Simulation summary

## Zr2VAl3 in #166
r2SCAN results
total magnetic moment: 0.00 μB per formula unit

## SnBrF in #19
r2SCAN+rVV10 results
magnetic moment: 0.00 μB per formula unit

## InGa3O6 in Pna21
r2SCAN results
total magnetic moment: 0.00 μB per formula unit

## ilmenite-type ZnTiO3 in #148
r2SCANh results
magnetic moment: 0.00 μB/formula unit

## zinc-blende GaP in F-43m
r2SCAN+D4 results
net moment: 0.00 μB/formula unit

## Ag2CrO4 in #70
r2SCAN results
magnetic moment: 0.00 μB per formula unit

## CoNiCu in #8
r2SCAN results
remark: another spin order may be lower
magnetic moment: 2.48 μB/formula unit

## spinel LiTi2O4 in Fd-3m
AM05 results
total magnetic moment: 0.00 μB per formula unit

## Ag2TlVO4 in Pmn21
r2SCAN results
total spin moment: 0.01 μB/formula unit

## La2CoSnO6 in #123
vdW-DF-C09 results
remark: doubtful; another spin order may be lower
magnetic moment per formula unit: 0.55 μB

## MgTe8 in #5
r2SCAN+rVV10 results
magnetic moment per formula unit: 0.00 μB

## β-GaSe in #194
r2SCAN+D4 results
magnetic moment: 0.00 μB/formula unit

## Ga4SbAsP2 in #82
HSE06 results
net moment per formula unit: 0.00 μB

## Pa2U2C3 in #12
r2SCAN results
total magnetic moment: 0.00 μB per formula unit

## MgRhH in #139
r2SCAN results
magnetic moment: 0.00 μB/formula unit

## Bi2OSe2 in P4/nmm
rev-vdW-DF2 results
magnetic moment: 0.00 μB/formula unit

## NiMn(BO3)2 in #148
r2SCAN+U results
net magnetic moment: 1.0 μB/formula unit

## Al2GeSe4 in #166
HSE06+D3 results
magnetic moment: 0.00 μB/formula unit

## Sc3MoN4 in #13
r2SCAN results
total magnetic moment per formula unit: 0.00 μB

## AlIrO4 in Cmmm
r2SCAN results
total spin moment per formula unit: 0.00 μB

## NbVSSe3 in #156
rev-vdW-DF2 results
magnetic moment: 0.42 μB/formula unit

## Hf2FeCo2 in #71
r2SCAN results
remark: other calculations of this phase find no net moment
total magnetic moment per formula unit: 3.20 μB

## Sr2MnMoO6 in #14
r2SCAN+U results
total magnetic moment: 0.00 μB per formula unit

## Ba5Bi2Te2S6 in #164
r2SCAN+rVV10 results
magnetic moment: 0.00 μB per formula unit

## Lu2HfIr3Co3In3 in #44
PBEsol results
remark: not the ground state
net moment: 1.23 μB/formula unit

## Zr3Ru in #123
r2SCAN results
magnetic moment: 0.00 μB/formula unit

## TiNi2Al5 in P4/mmm
r2SCAN results
magnetic moment: 0.00 μB/formula unit

## Ti4Pd3Al2 in #12
r2SCAN results
total magnetic moment: 0.00 μB per formula unit

## B20 RuGe
r2SCAN results
net moment per formula unit: 0.00 μB

## Pb3HgRu4O14 in Pmna
r2SCAN results
remark: the magnetic order is undecided
net magnetic moment: 0.32 μB per formula unit

## VTeF in #36
r2SCAN+rVV10 results
magnetic moment per formula unit: 0.00 μB

## U3Si2C2 in #139
r2SCAN results
net magnetic moment per f.u.: 1.48 Bohr magnetons